Computed values

* hexagonal Ag₅In in #189: r2SCAN C33 155.4 GPa, C44 20.93 GPa, Hill-averaged Poisson ratio 0.378, longitudinal sound velocity v_l (polycrystalline) 3.607 km/s, transverse elastic wave velocity in the polycrystal 1.598 km/s, Θ_D (elastic) 205.1 K
* Sr3Pd4Zn4 in I-43m: r2SCAN Sr-site V_zz -8.98 ×10²¹ V/m², electric field gradient asymmetry η at the strontium nucleus 0.00, size of the Sr NMR quadrupolar coupling C_Q 66.2 MHz, highest pure quadrupole resonance frequency of strontium 11.0 MHz, Pd-site V_zz -6.28 ×10²¹ V/m², electric field gradient asymmetry η at the palladium nucleus 0.00
* orthorhombic Cu₃Ag₂Al₈ in #65: r2SCAN unscreened Drude plasma frequency ħω_p 6.56 eV, minimum principal-axis bare plasma energy ħω_p,min 5.91 eV, lowest plasmon excitation energy 15.19 eV, solar absorptance α_s (opaque) 35 %, visible light transmission (VLT) through a 10 nm film 13 %, width of the hyperbolic frequency range 0.00 eV
* hexagonal KZnP in #187: r2SCAN+rVV10 electron band mass 0.56 m₀
* monoclinic Li₁₁GeAs₅ in #8: r2SCAN mean atoms-in-molecules (AIM) charge on Li 0.86 e, mean atoms-in-molecules (AIM) charge on Ge 0.39 e, mean atoms-in-molecules (AIM) charge on As -1.97 e
* Bi2NiF8 in C2/m: r2SCAN+U+rVV10 electron band mass 26.00 m₀
* tetragonal Ta₂VBi in #129: a learned potential, on a structure that the potential relaxed and DFT didn't equilibrium volume V_0 from ML force field relaxation only (no DFT relaxation) 20.04 Å3/atom, MLIP formation energy (MLIP-relaxed structure, no DFT relaxation) 0.090 eV per atom, MLP-predicted formation energy with respect to competing phases for a structure relaxed by the MLP only, without DFT 129 meV/atom
* tetragonal SrMnSbF in #129, 2p3/2 core orbital of manganese: HSE06 core-electron binding energy (CEBE) measured from the VB top 638.08 eV
* rhombohedral BiMg₂FeO₆ in #146, T = 600 K: r2SCAN+U median mean free path of heat-carrying phonons 38 nm, median phonon group velocity (heat-carrying modes) 3.5 km/s, thermal-conductivity-weighted median phonon lifetime 8.4 ps
* WMo2Te2Se4 in P3m1: HSE06 + SOC conductivity-to-relaxation-time ratio (undoped, a direction, 600 K) 0.014 ×10¹⁸ per Ω m s, conductivity-to-relaxation-time ratio (undoped, a direction, 900 K) 0.18 ×10¹⁸ per Ω m s
* tetragonal DyBi₂O₄I in #123, T = 600 K: r2SCAN median phonon group velocity (heat-carrying modes, κ_max direction) 1.7 km/s, median phonon lifetime (heat-carrying modes, κ_max direction) 3.9 ps
* ZnBeS2 in Pmc21: r2SCAN (remark: signs depend on the cell's orientation) d33 (SHG) 7.69 pm/V, d32 (SHG) -3.20 pm/V, d31 (SHG) -2.04 pm/V
* tetragonal AgCuHgSiSe₄ in #82, point defect Vac_Ag, under the most favorable growth conditions for the defect: r2SCAN with HSE06 band edges defect formation energy E^f for a mid-gap Fermi level 0.42 eV
* P4/mbm Nb3Si2(110) on P4/mmm TiAlN2(001) [rock salt (100)]: r2SCAN+rVV10 interfacial work of separation 2.94 J m-2, d_min (film–substrate) 2.27 Å, work function difference (Nb₃Si₂ minus TiAlN₂) 2.89 eV
* rhombohedral TlNdSe₂ in #166, T = 300 K: r2SCAN+rVV10 upper cut-off frequency enclosing 50% of the integrated spectral thermal conductivity κ(ω) for 100 nm grains 57 cm^-1, upper cut-off frequency enclosing 90% of the integrated spectral thermal conductivity κ(ω) for 100 nm grains 146 cm^-1
* monoclinic HfO₂ in #14, (Vac_O–Sn_Hf) defect complex: r2SCAN (2+/0) charge transition level above the VBM 2.24 eV, acceptor ionization energy (0/-) 3.93 eV, (-/2-) charge transition level above the VBM 4.34 eV
* rhombohedral La₂AsP in #166: r2SCAN+rVV10 shear modulus 46.5 GPa, tensile modulus 115 GPa, Poisson ratio 0.24, density ρ 5.58 g/cm3, inverse volume compressibility 74.8 GPa, universal anisotropy 0.70
* rhombohedral Mg₂ZrCu₉ in #166: r2SCAN worst-axis resistivity scaling figure of merit ρ_0 × λ 13.9 ×10⁻¹⁶ Ω m²
* orthorhombic SrIrO₄(010) in #57, Sr termination above 2 O: r2SCAN work function Φ 3.05 eV
* trigonal Hg₄SSeTe₂ in #156: PBEsol G_Hill 13.27 GPa, Hill Young's modulus E_H 36.33 GPa, C11 64.22 GPa, C12 40.01 GPa, C13 32.87 GPa, C33 77.19 GPa
* Te2Se in P63mc: DSH theoretical E_g 0.76 eV
* monoclinic Ca₂CrVO₇ in #8: r2SCAN+U Weiss constant θ -0.45 K
* tetragonal Eu₂Pt₄AlSi₃ in #115: r2SCAN N_5d(E_F) of Eu in states/(eV·Eu atom) 0.49, N_4f(E_F) of Eu in states/(eV·Eu atom) 1.61, N_5d(E_F) of Pt in states/(eV·Pt atom) 0.32, N_3p(E_F) of Al in states/(eV·Al atom) 0.45, N_3p(E_F) of Si in states/(eV·Si atom) 0.38
* orthorhombic LiNiOF in #26: r2SCAN+U shear modulus 51 GPa, tensile modulus 130 GPa
* Cu4Au2Al in I4/mmm: r2SCAN σ_abs/V for a small spherical nanoparticle in water at λ = 400–700 nm 25 μm²/μm³, σ_abs/V for a small spherical nanoparticle in water at λ = 700–1350 nm 2.8 μm²/μm³
* orthorhombic La₄Al₃Sn in #25: r2SCAN theoretical SOC-corrected band gap 0.00 eV
* tetragonal Ti₃₃Ge₂Si₁₃ in #97, neutral point defect Vac_Ti: r2SCAN total magnetic moment difference (cell with one vacancy minus perfect cell) 0.02 μ_B
* tetragonal CaZrSb in #129: r2SCAN density ρ 5.233 g/cm3, mean nearest-neighbor separation 3.109 Å, cell parameter a 4.394 Å, unit-cell edge length c 8.319 Å, average nearest-neighbor distance at the 8-coordinate Zr site 3.088 Å
* GeNb2O6 in Cc, Ga on Ge's site: r2SCAN with HSE06 band edges zero-phonon line (ZPL) for hole capture at q = -1 1.80 eV, relaxation energy for hole capture in charge state -1 1.06 eV, mean phonon energy E_ph for capture of a hole by the -1 charge state 46 meV, lower limit of the Huang-Rhys parameter for hole capture at q = -1 23.1, classical energy barrier for hole capture by multiphonon emission at charge -1 0.13 eV, PL band maximum ħω_max for radiative capture of a VBM hole in charge state -1 0.74 eV
* cubic Sc₆CSb₂ in #225: r2SCAN 3d-projected electron count per Sc site in the occupied bands 1.9, mean energy of the filled scandium 3d states measured from the Fermi level -1.95 eV, 2p-projected electron count per C site in the occupied bands 3.5, mean energy of the filled carbon 2p states measured from the Fermi level -3.17 eV, 5s-projected electron count per Sb site in the occupied bands 1.6, mean energy of the filled antimony 5s states measured from the Fermi level -10.45 eV
* SrRh4Ge6 in I-42m: r2SCAN shear modulus 60 GPa, tensile modulus 156 GPa
* CsAgO(100) on LaYO₃(110): r2SCAN+rVV10 with HSE06 band edges ΔE_v (CsAgO relative to LaYO₃) 0.794 eV, ΔE_c (CsAgO relative to LaYO₃) -2.83 eV